First-principles data

At the r²SCAN+D3(BJ) level, 1T-NbS2 in P-3m1, trigonal (-2.4% strain applied along the [1-100] axis) shows an electronic DOS in a window of about ±0.2 eV centered on the Fermi energy of 0.546 states/eV per atom, an average band velocity magnitude at EF of 4.855 10⁵ m/s, a strain energy per atom of 5.483 meV/atom and a uniaxial tensile stress (negative in compression) of -3.910 GPa.

According to r²SCAN+rVV10, K29Li3Si32 in R-3, rhombohedral (spin polarization neglected) has a crystal density of 1.75 g/cm^3 and a cohesive energy per atom of 3.06 eV/atom.

At the DFT (r2SCAN) level, a MgHfN2(10-14) slab in R-3m, rhombohedral (outermost layer MgHfN2, subsurface MgHfN2) shows an average surface stress (fxx + fyy)/2 (positive in tension) of 3.3 N/m.

According to DFT (r2SCAN), LiCuIn2S4 in I-4, tetragonal has a theoretical VBM–CBM gap of 1.1 eV.

At the DFT (r2SCAN) level, MgCd7S8 in P3m1 shows a minimum optical phonon frequency ω_min at the Γ point (imaginary modes negative) of 40.71 cm^-1, an average lattice thermal conductivity at 300 K of 8.283 W/m·K, a phonon thermal conductivity κph in the plane normal to c at 300 K of 8.104 W/m·K, a c-axis lattice thermal conductivity at 300 K of 8.641 W/m·K and a direction-averaged lattice contribution to the thermal conductivity at 300 K with every element isotopically pure of 8.512 W/m·K.

According to DFT (r2SCAN), WPd5Au4 in P4/mmm, tetragonal has a real part ε1 of the complex permittivity for 633 nm light of -9.8 and an imaginary part of the dielectric constant at a wavelength of 633 nm of 18.

At the DFT (r2SCAN) level, Ca2PdCu4Ga3 in P-4m2, tetragonal shows a ħω_p of 5.75 eV, an RMS Fermi velocity of 7.25 ×10⁵ m/s, a resistivity–mean free path product (ρλ) of 11.2 ×10⁻¹⁶ Ω m², a minimum unscreened plasma frequency of 4.52 eV, a maximum plasma frequency of 6.27 eV and a resistivity × MFP along the best axis of 9.45 ×10⁻¹⁶ Ω m².

At the r²SCAN+rVV10 level, a P6_3/mmc Ta4AlC3(0001)/Cmcm ZrTe5(010) stack shows an ideal work of separation (W_sep) of 1.86 J/m2, a minimum distance across the interface d_min of 2.71 Å and a Φ(film) − Φ(substrate) of 0.439 eV.

At the r²SCAN+rVV10 level, La4BiSb2Se in P2/m, monoclinic shows a La 5d partial density of states at the Fermi level per eV per La atom of 0.44, a La 4f partial density of states at the Fermi level per eV per La atom of 0.069, a Bi 6s partial density of states at the Fermi level per eV per Bi atom of 0.001, a Bi 6p partial density of states at the Fermi level per eV per Bi atom of 0.083, a Sb 5s partial density of states at the Fermi level per eV per Sb atom of 0.001 and a Sb 5p partial density of states at the Fermi level per eV per Sb atom of 0.067.

According to hybrid DFT (HSE06), interfacial Li_i in Si0.5Ge0.5/Ge(001) (1.55×10¹⁴ atoms/cm²) (remark: the alloy is an ordered stand-in) has an impurity energy at the interface relative to the Ge interior of -0.06 eV, a segregation energy from bulk Si0.5Ge0.5 of 0.10 eV and a solute partitioning energy from germanium into Si0.5Ge0.5 of -0.17 eV.

At the optB88-vdW level, Sc4PdAg3 in P4/mmm, tetragonal (remark: doubtful: it includes the strain energy of another functional's geometry) shows a heat of formation of -0.5 eV/atom.

According to HSE06+SOC, holes in Sn3As2S6 in P-3 has a thermoelectric power (TEP) at 900 K with doping of 1e+18 per cubic centimetre of 296 uV/K, a thermoelectric power (TEP) at 900 K with doping of 1e+19 per cubic centimetre of 266 uV/K and a thermoelectric power (TEP) at 900 K with doping of 1e+20 per cubic centimetre of 108 uV/K.

At the DFT (r2SCAN) level, a D023 Pd3In(101) slab (outermost layer a half-occupied layer of Pd, subsurface Pd, Pd and In) shows a specific surface energy of 1.6 J/m2.

At the hybrid DFT (HSE06) level, Ca2AlTaO6 in I4/m shows an ion-clamped dielectric constant of 3.82, a refractive index (RI) of 1.95, a Δn of 0.022, a sub-bandgap reflectance of 0.104 and an electronic part of the polarisability (αel) of 12.8 Å³ per formula unit.

According to r²SCAN+rVV10 with HSE06 band edges, the Sb self-interstitial in SrMg2Sb2 in P-3m1, trigonal (remark: further charges may be stable) has a triple donor level (3+/2+) above Ev of 0.23 eV, a triple donor level (3+/2+) below Ec of 1.27 eV, a double donor level (2+/+) above Ev of 0.47 eV, a double donor level (2+/+) below Ec of 1.03 eV, a donor level (+/0) above Ev of 0.87 eV and a donor level (+/0) below Ec of 0.63 eV.

At the hybrid DFT (HSE06) level, the complex formed by a Sc substitutional on Al and a Ge substitutional on Al in 2H-AlN shows a metastable donor level (+/0) above Ev of 4.88 eV, a metastable donor level (+/0) below Ec of 0.72 eV, a metastable acceptor level (0/−) above Ev of 4.34 eV and a metastable acceptor level (0/−) below Ec of 1.26 eV.